First-principles data

amorphous Se by r2SCAN+rVV10 (remark: a learned potential made the glass) => optical dielectric constant 7.12, static relative permittivity 8.29
amorphous Zr0.85La0.15O1.4N0.35 by r2SCAN+rVV10 (remark: a learned potential made the glass) => optical dielectric constant 5.25, static relative permittivity 28.2
amorphous 81Y2O3–19Al2O3 (mol%) by r2SCAN+rVV10 (remark: a learned potential made the glass) => optical dielectric constant 3.73, static relative permittivity 16.9
amorphous Al75Sr15La10 oxynitride with 36% N by r2SCAN+rVV10 (remark: a learned potential made the glass) => optical dielectric constant 3.61, static relative permittivity 11.2
amorphous 71HfO2–21.9Lu2O3–7.1Al2O3 (mol%) by r2SCAN+rVV10 (remark: a learned potential made the glass) => optical dielectric constant 3.93, static relative permittivity 16.0
amorphous 62Nb2O5–38Bi2O3 (mol%) by r2SCAN+rVV10 (remark: a learned potential made the glass) => optical dielectric constant 4.89, static relative permittivity 34.6
amorphous Ge32As28Se40 by r2SCAN+rVV10 (remark: a learned potential made the glass) => optical dielectric constant 10.2, static relative permittivity 15.1
amorphous Al67Si18Bi15 oxide by r2SCAN+rVV10 (remark: a learned potential made the glass) => optical dielectric constant 3.11, static relative permittivity 10.9
amorphous 42ZrO2–32HfO2–26SiO2 (mol%) by r2SCAN+rVV10 (remark: a learned potential made the glass) => optical dielectric constant 3.88, static relative permittivity 16.3
amorphous 42.5B2O3–24.2Al2O3–33.3SiO2 (mol%) by r2SCAN+rVV10 (remark: a learned potential made the glass) => optical dielectric constant 2.29, static relative permittivity 4.61
amorphous 40ZrO2–28.6HfO2–14.3La2O3–17.1TiO2 (mol%) by r2SCAN+rVV10 (remark: a learned potential made the glass) => optical dielectric constant 4.48, static relative permittivity 24.1
amorphous Sn54In46 oxide by r2SCAN+rVV10 (remark: a learned potential made the glass) => optical dielectric constant 4.36, static relative permittivity 15.6